Crystal	Symmetry	Method	Result
WReAl	P4/nmm, No. 129	r2SCAN, quasi-harmonic to first order, at constant pressure, with the electrons' part, if any	r2SCAN-calculated heat capacity Cp at room temperature 68.7 J/(mol K)
BeCdZnTe₃	P3m1, No. 156	DFT-PBEsol	lowest zone-center optical phonon frequency (negative if imaginary) 30.85 cm-1; average linear thermal expansion coefficient at room temperature 6.405 ppm/°C; in-plane (⊥ c) coefficient of linear thermal expansion at room temperature 7.123 ppm/°C; linear expansion coefficient α_∥c at room temperature 4.968 ppm/°C; Grüneisen γ(300 K) 0.670; constant-pressure heat capacity (Cp) at room temperature 140.46 J/(mol K)